At the r2SCAN+rVV10 level, AuLa4AsSe2 (P2/m, No. 10) shows a second-order elastic constant C11 of 103 GPa, a second-order elastic constant C12 of 45.3 GPa, a second-order elastic constant C13 of 57.3 GPa, a second-order elastic constant C22 of 108 GPa, a second-order elastic constant C23 of 57.0 GPa and a second-order elastic constant C33 of 96.1 GPa.

At the r²SCAN level, GaFe3B (C2/m, No. 12) shows a second-order elastic constant C46 of 11.4 GPa.

According to r2SCAN+rVV10, UH8C14O6 (C2/m, No. 12) (remark: elastically unstable) has a second-order elastic constant C44 of -2.6 GPa, a second-order elastic constant C55 of 11.1 GPa, a second-order elastic constant C66 of 2.5 GPa, a second-order elastic constant C15 of -5.4 GPa, a second-order elastic constant C25 of -12.4 GPa and a second-order elastic constant C35 of -7.4 GPa.

At the r2SCAN+rVV10 level, Bi4AgTe7 (P-3m1, No. 164) shows a second-order elastic constant C11 of 47.9 GPa, a second-order elastic constant C12 of 38.8 GPa, a second-order elastic constant C13 of 21.5 GPa, a second-order elastic constant C33 of 35.8 GPa, a second-order elastic constant C44 of 7.4 GPa and a second-order elastic constant C14 of -5.8 GPa.